Computed values

crystal	symmetry	case	theory	remark	result
Nb3SI6Br	P3m1	-	r2SCAN+rVV10 shifted to the HSE06 gap	-	long-wavelength index of refraction 2.93; clamped-ion dielectric permittivity ε(∞) 8.57; n at 589 nm 2.85; long-wavelength refractive-index anisotropy 0.374; Δn at 589 nm 0.741; photon energy at which the direct absorption coefficient reaches 1 μm⁻¹ 1.32 eV
Au2PdTi2	C2/m, No. 12	-	DFT (r2SCAN)	-	DOS at the Fermi level 0.50 per eV per atom
VAlB	Cmcm	-	DFT (r2SCAN)	-	magnetic moment per atom 0.08 μ_B/atom
MgO	-	(N_O + H_i) complex	PBE0	N_O–H_i(+4) may not be converged	binding energy E_b (N_O^{•••} + H_i^{•} → (N_O–H_i)^{••••}, energy released on pairing) -0.60 eV
MgGeP2	P-4m2, No. 115	at 600 K	DFT (r2SCAN)	-	phonon frequency below which 50% of the heat is carried for a grain size of 100 nm 93 cm^-1; phonon frequency below which 90% of the heat is carried for a grain size of 100 nm 176 cm^-1
AgBC4P3N	R3m, No. 160	-	DFT-PBEsol	-	one-third of the trace of the high-frequency dielectric tensor 3.563; zero-frequency electronic refractive index (directional average) 1.888; birefringence (n_e − n_o) -0.233
Sn2Pt5	P4/mmm, No. 123	-	DFT-PBEsol	without LO-TO splitting	highest-frequency Γ mode without LO–TO splitting 209 cm^-1
RbAs2Se4	P-1, No. 2	-	r2SCAN+rVV10	-	energy above the convex hull 5 meV atom⁻¹; cohesion energy 3.00 eV/atom; crystal density 4.77 g/cm³
ZnSe	Fm-3m	-	r2SCAN + spin-orbit coupling	The undoped crystal's own electrons and holes change the coefficient by 10 μV/K or more up to 10²¹ per cm³ at 300 K, up to 10²¹ at 600 K and up to 10²¹ at 900 K, and the second set's often at heavier doping and lower temperature too. Those values hang on the overlap, and on giving electrons and holes the same relaxation time. r2SCAN can close a real gap. HSE06 gives these bands no gap	intrinsic carrier density at 300 K 6.1e+20 cm⁻³; intrinsic carrier density at 600 K 6.8e+20 cm⁻³; intrinsic carrier density at 900 K 7.7e+20 cm⁻³
Ga5Pt2La	Immm, No. 71	-	DFT (r2SCAN)	-	compression modulus 106 GPa
KLi2VO4	I-42m	-	DFT (r2SCAN)	-	effective mass of electrons in the (001) plane 6.3 m_0; electron effective mass m_e* along the c direction 3.8 m_0
NaCsO	P4/nmm, No. 129	-	hybrid DFT (HSE06)	-	calculated direct band gap 3.55 eV; calculated energy gap including spin-orbit interaction 3.50 eV